DFT results

When p-type carriers in Ba₂TiSe₂S₂ (I4/mmm) is calculated with r2SCAN + SOC (remark: The undoped crystal's own electrons and holes change the coefficient by 10 μV/K or more up to 10²⁰ per cm³ at 300 K, up to 10²⁰ at 600 K and up to 10²¹ at 900 K, and the second set's often at heavier doping and lower temperature too. Those values, of which some even have their sign reversed, hang on the overlap, and on giving electrons and holes the same relaxation time. r2SCAN can close a real gap. HSE06 gives these bands a gap of 0.36 eV), the thermopower at 900 K for a doping level of 1e+18 cm⁻³ is -37 μV/K, the thermopower at 900 K for a doping level of 1e+19 cm⁻³ is -32 μV/K, the thermopower at 900 K for a doping level of 1e+20 cm⁻³ is 19 μV/K and the thermopower at 900 K for a doping level of 1e+21 cm⁻³ is 146 μV/K.
We ran DFT-r2SCAN on Ta2AlC MAX phase (P63/mmc) and found that its density of states at the Fermi level with spin-orbit coupling is 0.35 per eV per atom and its cohesive energy E_c including the spin-orbit interaction is 7.16 eV atom⁻¹.
When Na₂MnCr₂Se₆ (C2/m) (T/K = 600) is calculated with DFT-r2SCAN, the heat-carrier mean free path (median) is 7.6 nm, the κ-weighted median phonon speed is 2.3 km s⁻¹ and the median relaxation time of heat-carrying phonons is 3.1 ps.
When CaPb₂O₂Cl₂ (C2/m) is calculated with r2SCAN+rVV10, the Pugh's ductility index (B/G) is 1.95, the longitudinal speed of sound is 2.97 km s⁻¹, the transverse wave speed c_T is 1.64 km s⁻¹, the Debye-averaged speed of sound is 1.83 km s⁻¹, the Debye temperature is 194 K and the minimum lattice contribution to the thermal conductivity is 0.44 W/(m·K).
We ran r2SCAN+rVV10 shifted to the HSE06 gap on SrHgSiS₄ (Ama2) and found that its long-wavelength limit of the optical refractive index n_∞ is 2.31, its electronic contribution to the dielectric constant is 5.35, its real refractive index (589 nm) is 2.43, its static electronic birefringence is 0.207, its Δn(589 nm) is 0.239 and its reciprocal dispersive power is 15.
We ran r2SCAN + SOC on electrons in the conduction band of TiRhAs (Pnma) (remark: The undoped crystal's own electrons and holes change the coefficient by 10 μV/K or more up to 10²⁰ per cm³ at 300 K, up to 10²¹ at 600 K and up to 10²¹ at 900 K, and the second set's often at heavier doping and lower temperature too. Those values, of which some even have their sign reversed, hang on the overlap, and on giving electrons and holes the same relaxation time. r2SCAN can close a real gap. HSE06 gives these bands no gap) and found that its thermopower at 900 K for a doping level of 1e+18 cm⁻³ is 14 μV/K, its thermopower at 900 K for a doping level of 1e+19 cm⁻³ is 14 μV/K, its thermopower at 900 K for a doping level of 1e+20 cm⁻³ is 9 μV/K and its thermopower at 900 K for a doping level of 1e+21 cm⁻³ is -26 μV/K.
When Al₃Sc₂In₂N₇ (I4/mmm) is calculated with DFT-HSE06, the calculated lowest direct band-gap energy E_dir is 1.894 eV.
When CaPdIn₅ (P4/mmm) is calculated with DFT-r2SCAN, the volume is 23.8 Å^3/atom.
We ran r2SCAN+D3(BJ)-ATM on chalcopyrite ZnSiSb₂ and found that its formation energy from the elements is -0.01 eV atom⁻¹.
When Cu2Ga2Se3S (C2) is calculated with DFT-HSE06, the magnetic moment per atom is 0.00 μ_B/atom.
We ran DFT-r2SCAN on CoNi₂Sb₆ (P3̄1m) and found that its average Bader volume of Co is 14.0 Å^3, its average Bader volume of Ni is 13.7 Å^3 and its average Bader volume of Sb is 24.3 Å^3.
We ran DFT-r2SCAN on the (001) surface plane of CaPtIn₂ (Cmcm) (terminated by In over CaPt) and found that its shift of the outer In atoms toward the vacuum, relative to the slab midplane is -0.02 Å.